First-principles data

Q: What does DFT-r2SCAN give for AlAg2La [P6_3/mmc, no. 194]?
A: The La 5d orbital occupancy per atom is 2.2, the normalized first moment of the occupied La 5d projected density of states about EF is -2.06 eV, the La 4f orbital occupancy per atom is 0.1, the normalized first moment of the occupied La 4f projected density of states about EF is -1.88 eV, the Ag 4d orbital occupancy per atom is 9.7 and the normalized first moment of the occupied Ag 4d projected density of states about EF is -5.37 eV.

Task: estimate the MGGAC result for PdTeO4 [C2/c] (remark: doubtful).
Answer: harmonic average of the effective mass of holes over crystal directions 5.911 m0

Task: estimate the r2SCAN+rVV10 result for Ga2InAg3Se6 [I-4, no. 82].
Answer: in-plane electron effective mass m*ab 0.10 m0 and electron mass parallel to the c-axis 0.091 m0

Task: estimate the DFT-r2SCAN result for TiHfSc2As4 [P2/m, no. 10].
Answer: unscreened plasma frequency 2.41 eV, root-mean-square Fermi velocity 3.61 ×10⁵ m/s, ρλ 34.6 ×10⁻¹⁶ Ω m², smallest principal plasma frequency 1.51 eV, max. plasma freq. 3.10 eV and ρ0λ along the best axis 22.0 ×10⁻¹⁶ Ω m²

Task: estimate the DFT-r2SCAN result for CdPdCs2H6 [Fm-3m, no. 225].
Answer: Eg (r2SCAN, no SOC) 1.66 eV

Task: estimate the DFT-r2SCAN result for alpha-ThSi2-type lanthanum disilicide.
Answer: principal EFG component Vzz at the La site -1.51 ×10²¹ V/m², asymmetry parameter η of the La EFG tensor 0.00, magnitude of e²qQ/h at the La site 7.52 MHz, highest La NQR frequency 1.61 MHz, principal EFG component Vzz at the Si site -3.34 ×10²¹ V/m² and asymmetry parameter η of the Si EFG tensor 0.89

Task: estimate the DFT (LDA) result for the (110) surface of Cu7Al3 [C2/m] (7.1 Å film) (remark: doubtful: the cells may differ in a second way, such as a distortion that only some of them made, so their differences needn't come from the stated change).
Answer: work function φ 4.8 eV

Task: estimate the r2SCAN+rVV10 result for CsBi5S8 [C2/m].
Answer: dNN(Bi–S) 2.74 Å and dNN(Cs–S) 3.72 Å

Task: estimate the DFT-r2SCAN result for Zn2RhY2 [C2/c, no. 15].
Answer: reflectance at 450 nm 52 %, reflectance at 550 nm 51 %, reflectance at 633 nm 54 % and reflectance at 650 nm 55 %

Task: estimate the DFT-r2SCAN result for lead chloride fluoride (PbClF) [Pnma, no. 62].
Answer: effective mass of holes in the a direction 0.83 m0, effective hole mass parallel to b 1.5 m0 and c-axis hole effective mass 2.1 m0

Task: estimate the r2SCAN shifted to the HSE06 gap result for stannite-type copper magnesium tin sulfide.
Answer: calculated optical absorption onset relative to Eg 0.03 eV, direct optical absorption onset E_onset at 10 μm⁻¹ 2.41 eV, direct optical absorption coefficient α at λ = 589 nm 6.4 per μm and ideal solar cell efficiency for a 0.5 μm thick absorber with direct absorption only 30.8 %

Task: estimate the PBE0 result for Na3Li(SO4)2·6H2O [R3c, no. 161].
Answer: calculated VBM–CBM gap 7.8 eV

Task: estimate the DFT-r2SCAN result for AgPd2Mg6 [P-3m1, no. 164].
Answer: principal EFG component Vzz at the Pd site -0.96 ×10²¹ V/m², asymmetry parameter η of the Pd EFG tensor 0.00, magnitude of e²qQ/h at the Pd site 15.3 MHz, highest Pd NQR frequency 4.60 MHz, principal EFG component Vzz at the Ag site 1.25 ×10²¹ V/m² and asymmetry parameter η of the Ag EFG tensor 0.00

Q: What does DFT-r2SCAN give for amorphous Mo42Cu24Ta21Al13 (remark: a learned potential made the glass)?
A: The density (d) is 10.464 g/cc, the mean number of nearest neighbours is 12.523, the mean bond distance is 2.805 Å and the formation energy relative to the pure elements is 0.138 eV/atom.

Q: What does DFT-r2SCAN give for ZnCu2RuY4 [R-3m, no. 166]?
A: The interband imaginary permittivity ε″ at 3 eV is 8.8 and the interband imaginary permittivity ε″ at 5 eV is 7.8.

Task: estimate the DFT-r2SCAN result for Ga2Pd4Y3 [C2/m, no. 12].
Answer: interband imaginary permittivity ε″ at 0.5 eV 84, interband imaginary permittivity ε″ at 0.75 eV 61, interband imaginary permittivity ε″ at 1 eV 40, interband imaginary permittivity ε″ at 1.25 eV 28, interband imaginary permittivity ε″ at 1.5 eV 22 and interband imaginary permittivity ε″ at 2 eV 12